{"compound": "Y5Zn2Bi", "space_group": "I4/mcm", "method": "r²SCAN", "remark": "the magnetic order is undecided", "maximum on-site magnetic moment [μB]": 0.05, "μ_0M_s [T]": 0.02, "magnitude of the spin polarization at the Fermi level [%]": 35, "ferromagnetic stabilization energy relative to the lowest competing magnetic order [meV per magnetic atom]": 0.0}
{"compound": "2H-tantalum(IV) selenide", "space_group": "P63/mmc", "system": "substitutional scandium on the tantalum site, 1 in 8", "method": "HSE06+D3(BJ)", "substitution energy E_sub [eV]": -1.25}
{"compound": "Ca5Ga2Sb6", "space_group": "Pbam", "system": "substitutional tellurium on the antimony site, site 4h at 0.16 0.09 0.5, in the growth that favours it most", "method": "r2SCAN+rVV10 with HSE06 band edges", "ΔEf(q = +1) with the Fermi energy at the VBM [eV]": 0.63, "ΔEf(q = 0) with the Fermi energy at the VBM [eV]": 0.99, "ΔEf(q = -1) with the Fermi energy at the VBM [eV]": 1.42}
{"compound": "wurtzite boron nitride", "system": "+2.4% uniaxial strain along [1-100]", "method": "r²SCAN", "average transverse strain [%]": -0.206}
{"compound": "Ba3Sc4O9", "space_group": "R-3m", "system": "Ti substituting for Sc (site 2 of 2), 1 in 12", "method": "HSE06", "substitution energy E_sub [eV]": 1.40}
{"compound": "ordered Mg0.5Cd0.5Se0.75Te0.25", "space_group": "Cm", "method": "r²SCAN", "average volume per atom [Å³/atom]": 23.3}
{"compound": "MgPt2Sc2Y", "space_group": "P-3m1", "method": "r²SCAN", "ε′(633 nm)": -3.5, "imaginary part of the dielectric constant at a wavelength of 633 nm": 12}
{"compound": "As2GeSc6Te3", "space_group": "C2/m", "method": "r²SCAN", "CIE L*": 67, "CIE 1976 a* coordinate": 2, "b* value": 1, "CIELAB chroma C*": 2}
{"compound": "Si4Ti2Y", "space_group": "Immm", "method": "r²SCAN", "mean Bader basin volume V_Bader of Y [Å³]": 14.3, "mean Bader basin volume V_Bader of Ti [Å³]": 11.3, "mean Bader basin volume V_Bader of Si [Å³]": 19.7}
{"compound": "Gd9NbO28Ti6", "space_group": "R-3m", "method": "r²SCAN", "remark": "the magnetic order is undecided", "net magnetization [μB per atom]": 0.16}
{"compound": "Ba2IrIn6", "space_group": "P-3m1", "method": "r²SCAN", "DOS at the Fermi level [per eV per atom]": 0.50}
{"compound": "a-Sb55Se32In13", "method": "r2SCAN+rVV10", "remark": "a learned potential made the glass; this method failed its lab check; its conductivities tend to be low", "Allen-Feldman thermal conductivity at 300 K [W/m·K]": 0.180, "thermal diffusivity D at T = 300 K [mm²/s]": 0.135}
{"compound": "BLa3N2O3", "space_group": "Pnma", "system": "nitrogen vacancy defect, site 4c at 0.24 0.25 0.3", "method": "DD-RSH-CAM", "remark": "further charges may be stable", "E(3+/2+) - E_VBM [eV]": 1.78, "E_CBM - E(3+/2+) [eV]": 0.91, "E(2+/+) - E_VBM [eV]": 1.87, "E_CBM - E(2+/+) [eV]": 0.82}
{"compound": "AcCe2Rb3S6", "space_group": "C2/m", "method": "r2SCAN+rVV10", "average volume per atom [Å³/atom]": 30.6}
{"compound": "Y3Au2Zn3", "space_group": "Cmcm", "method": "r²SCAN", "density of states at the Fermi level with spin-orbit coupling [per eV per atom]": 0.69}
{"compound": "NdTlZn", "space_group": "P63/mmc", "method": "r²SCAN", "formation energy per atom [eV/atom]": -0.44}